Within MACE-MPA-0 (machine-learned potential), Nb2Ta2CN3 (P3m1) is found to have a conventional cell volume (8 atoms) of 87.75 Å³.